Simulation summary

C6H4BClF3AsO2 [C2/c] by DFT-LDA → conduction-band effective mass 3.77 m0
amorphous In78Al13Si9 oxide by r2SCAN+rVV10 (remark: a learned potential made the glass; this method failed its lab check; its conductivities tend to be low) → Allen-Feldman thermal conductivity at 600 K 0.817 W m-1 K-1
In4NAs3 [P3m1], +3% [0001] uniaxial strain, lateral dimensions fixed by v2-sregTM → mean density of states in a window of roughly ±0.2 eV centred on EF 0.106 states/eV per atom
TiTa3B8 [P6/mmm] by r2SCAN meta-GGA → total DOS at the Fermi energy calculated with SOC 0.26 per eV per atom, binding energy per atom relative to free atoms (SOC included) 7.19 eV atom⁻¹
HfNi6Al6 [Immm] by r2SCAN meta-GGA → magnitude of the spin contribution to the nickel magnetic moment in the presence of SOC 0.15 μB, total spin moment M_spin with spin–orbit coupling (SOC) 0.89 μB per formula unit
Rb3Ce3HfS8 [R-3m] by r2SCAN+rVV10 → valence band edge splitting ΔEv between spin channels 0.03 eV, onset of opposite-spin states above the bottom of the conduction band 0.04 eV
Rb4HCl2F [P2/m] by r2SCAN+rVV10 → number of electrons in occupied 4p states per Rb atom 6.0, occupied Rb 4p band centre relative to the VBM -10.08 eV, number of electrons in occupied 1s states per H atom 1.6, occupied H 1s band centre relative to the VBM -0.15 eV, number of electrons in occupied 3p states per Cl atom 5.8, occupied Cl 3p band centre relative to the VBM -2.22 eV
Sr2MgSbO6 [R-3] by r2SCAN meta-GGA → mean atomic spin moment of oxygen including its induced spin density 0.17 μB
FeScIrO6 [P-31c], at 300 K by r2SCAN+U → grain-interior phonon thermal conductivity parallel to a at 100 nm grain size 3.8 W m-1 K-1, κL along b in a single 100 nm grain 3.8 W m-1 K-1, κL along c in a single 100 nm grain 3.5 W m-1 K-1
Eu2BN2Br [R-3m] by r2SCAN meta-GGA → 1D u_rms(Eu) at 298 K 0.106 angstrom, 1D u_rms(B) at 298 K 0.104 angstrom, 1D u_rms(N) at 298 K 0.113 angstrom, 1D u_rms(Br) at 298 K 0.119 angstrom
AlPSe4 [P-42c] by r2SCAN+rVV10 → E above hull 0.0 meV atom⁻¹, E_coh per atom 3.49 eV atom⁻¹, ρ 3.76 g/cm3
Y3CoRuAu4Si6 [I-4m2] by r2SCAN meta-GGA → calculated bandgap energy 0.00 eV